* rutile SnO2, Zn_Sn–H_i: HSE06 hybrid DFT (remark: shallow levels aren't counted) lowest stable charge state -1 e
* CsLaSnBr6 (P312, no. 149): r2SCAN+rVV10 electron density-of-states effective mass 12 m_e, effective DOS N_c (T = 300 K) 1e+21 cm^-3, ΔE to next CB 0.04 eV, hole effective mass m_p* 5.1 m_e, valence-band density-of-states effective mass 5.8 m_e, effective density of states at the valence band edge at 300 K 3.5e+20 cm^-3